crystal  symmetry  method  result
S2 Te1 Y2  No. 71  Boltzmann equation in r²SCAN+rVV10  share of the lattice thermal conductivity that is tunnelling between modes at 300 K by the Boltzmann equation in r2SCAN 2.23 %; ratio of the best direction's lattice thermal conductivity to the worst's at 300 K by the Boltzmann equation in r2SCAN 1.58; lattice thermal conductivity in its worst direction at 300 K by the Boltzmann equation in r2SCAN 3.70 W/(m K); mean width of the phonons, as a share of their frequency, at 300 K by the Boltzmann equation in r2SCAN 5.09 %; mean lattice thermal conductivity at 300 K by the Boltzmann equation in r2SCAN 5.00 W/(m K); mean lattice thermal conductivity in r2SCAN with dispersion forces at 300 K in grains of 20 nm 2.25 W/(m K)
C1 Pt1 Zr3  No. 63  Boltzmann equation in r²SCAN  share of the lattice thermal conductivity that is tunnelling between modes at 300 K by the Boltzmann equation in r2SCAN 2.01 %; mean width of the phonons, as a share of their frequency, at 300 K by the Boltzmann equation in r2SCAN 0.89 %
KNa2Sb  Fm-3m  Boltzmann equation in r²SCAN+rVV10  share of the lattice thermal conductivity that is tunnelling between modes at 300 K by the Boltzmann equation in r2SCAN 9.93 %; ratio of the best direction's lattice thermal conductivity to the worst's at 300 K by the Boltzmann equation in r2SCAN 1.00; lattice thermal conductivity in its worst direction at 300 K by the Boltzmann equation in r2SCAN 1.49 W/(m K); mean width of the phonons, as a share of their frequency, at 300 K by the Boltzmann equation in r2SCAN 4.59 %; mean lattice thermal conductivity in r2SCAN with dispersion forces at 300 K 1.49 W/(m K)
Al1 K1 Te2  No. 140  Boltzmann equation in r²SCAN  share of the lattice thermal conductivity that is tunnelling between modes at 300 K by the Boltzmann equation in r2SCAN 4.74 %; ratio of the best direction's lattice thermal conductivity to the worst's at 300 K by the Boltzmann equation in r2SCAN 4.65; lattice thermal conductivity in r2SCAN at 300 K in the worst direction 0.84 W/(m K); mean width of the phonons, as a share of their frequency, at 300 K by the Boltzmann equation in r2SCAN 1.93 %; mean lattice thermal conductivity at 300 K by the Boltzmann equation in r2SCAN 1.86 W/(m K)
S2 Sc2 Se1  No. 71  Boltzmann equation in r²SCAN+rVV10  share of the lattice thermal conductivity that is tunnelling between modes at 300 K by the Boltzmann equation in r2SCAN 1.44 %; ratio of the best direction's lattice thermal conductivity to the worst's at 300 K by the Boltzmann equation in r2SCAN 1.80; lattice thermal conductivity in its worst direction at 300 K by the Boltzmann equation in r2SCAN 7.55 W/(m K); mean width of the phonons, as a share of their frequency, at 300 K by the Boltzmann equation in r2SCAN 1.35 %; mean lattice thermal conductivity at 300 K by the Boltzmann equation in r2SCAN 10.52 W/(m K)
Cu3 Mg2 O6 Sb1  No. 167  Boltzmann equation in r²SCAN  share of the lattice thermal conductivity that is tunnelling between modes at 300 K by the Boltzmann equation in r2SCAN 2.78 %; ratio of the best direction's lattice thermal conductivity to the worst's at 300 K by the Boltzmann equation in r2SCAN 1.23; lattice thermal conductivity in its worst direction at 300 K by the Boltzmann equation in r2SCAN 14.37 W/(m K); mean width of the phonons, as a share of their frequency, at 300 K by the Boltzmann equation in r2SCAN 1.14 %; mean lattice thermal conductivity in r2SCAN at 300 K 15.5 W/(m K)
orthorhombic BaZn2As2  -  Boltzmann equation in r²SCAN  share of the lattice thermal conductivity that is tunnelling between modes at 300 K by the Boltzmann equation in r2SCAN 7.35 %; ratio of the lattice thermal conductivity in r2SCAN at 300 K in the best direction to that in the worst 1.7; lattice thermal conductivity in r2SCAN at 300 K in the worst direction 1.73 W/(m K); mean width of the phonons, as a share of their frequency, in r2SCAN at 300 K 1.9 %; mean lattice thermal conductivity at 300 K by the Boltzmann equation in r2SCAN 2.20 W/(m K)
Se4 Sn3  No. 166  Boltzmann equation in r²SCAN+rVV10  share of the lattice thermal conductivity that is tunnelling between modes at 300 K by the Boltzmann equation in r2SCAN 6.27 %; mean width of the phonons, as a share of their frequency, in r2SCAN with dispersion forces at 300 K 2.3 %
Al1 C1 N1 Si1  No. 156  Boltzmann equation in r²SCAN  share of the lattice thermal conductivity that is tunnelling between modes at 300 K by the Boltzmann equation in r2SCAN 0.00 %; ratio of the best direction's lattice thermal conductivity to the worst's at 300 K by the Boltzmann equation in r2SCAN 1.44; lattice thermal conductivity in r2SCAN at 300 K in the worst direction 231.9 W/(m K); mean width of the phonons, as a share of their frequency, at 300 K by the Boltzmann equation in r2SCAN 0.20 %; mean lattice thermal conductivity at 300 K by the Boltzmann equation in r2SCAN 300.65 W/(m K)